Calculated properties

## Heusler Ag2InTb
r2SCAN results
σ_abs/V for a small spherical nanoparticle in water at λ = 400–700 nm: 18 μm²/μm³
σ_abs/V for a small spherical nanoparticle in water at λ = 700–1350 nm: 6.4 μm²/μm³

## ScHf3N (Pmn21)
r2SCAN results
σ_abs/V for a small spherical nanoparticle in water at λ = 400–700 nm: 17 μm²/μm³
σ_abs/V for a small spherical nanoparticle in water at λ = 700–1350 nm: 5.7 μm²/μm³

## Ca2Mg3Sn4 (Cmce)
r2SCAN results
σ_abs/V for a small spherical nanoparticle in water at λ = 400–700 nm: 18 μm²/μm³
σ_abs/V for a small spherical nanoparticle in water at λ = 700–1350 nm: 5.5 μm²/μm³

## CaIrP (P213)
r2SCAN results
σ_abs/V for a small spherical nanoparticle in water at λ = 400–700 nm: 15 μm²/μm³
σ_abs/V for a small spherical nanoparticle in water at λ = 700–1350 nm: 5.9 μm²/μm³

## LaNi2P4 (I4/mmm)
r2SCAN results
σ_abs/V for a small spherical nanoparticle in water at λ = 400–700 nm: 14 μm²/μm³
σ_abs/V for a small spherical nanoparticle in water at λ = 700–1350 nm: 5.5 μm²/μm³

## GeIrSe4 (C2/m)
r²SCAN+rVV10 results
σ_abs/V for a small spherical nanoparticle in water at λ = 400–700 nm: 7.9 μm²/μm³
σ_abs/V for a small spherical nanoparticle in water at λ = 700–1350 nm: 7.3 μm²/μm³

## BaPd2Au10 (Fmmm)
r2SCAN results
σ_abs/V for a small spherical nanoparticle in water at λ = 400–700 nm: 21 μm²/μm³
σ_abs/V for a small spherical nanoparticle in water at λ = 700–1350 nm: 5.5 μm²/μm³

## CsO8Sn4 (I4/m)
r2SCAN results
σ_abs/V for a small spherical nanoparticle in water at λ = 400–700 nm: 1.3 μm²/μm³
σ_abs/V for a small spherical nanoparticle in water at λ = 700–1350 nm: 26 μm²/μm³

## CuGa4Ir3Y2 (P-4m2)
r2SCAN results
σ_abs/V for a small spherical nanoparticle in water at λ = 400–700 nm: 19 μm²/μm³
σ_abs/V for a small spherical nanoparticle in water at λ = 700–1350 nm: 5.3 μm²/μm³

## LaPd5Ga2 (Immm)
r2SCAN results
σ_abs/V for a small spherical nanoparticle in water at λ = 400–700 nm: 16 μm²/μm³
σ_abs/V for a small spherical nanoparticle in water at λ = 700–1350 nm: 5.1 μm²/μm³

## Zr3In7 (C2/m)
r2SCAN results
σ_abs/V for a small spherical nanoparticle in water at λ = 400–700 nm: 12 μm²/μm³
σ_abs/V for a small spherical nanoparticle in water at λ = 700–1350 nm: 4.3 μm²/μm³

## Ru2ZrAl (Fm-3m)
r2SCAN results
σ_abs/V for a small spherical nanoparticle in water at λ = 400–700 nm: 11 μm²/μm³
σ_abs/V for a small spherical nanoparticle in water at λ = 700–1350 nm: 7.5 μm²/μm³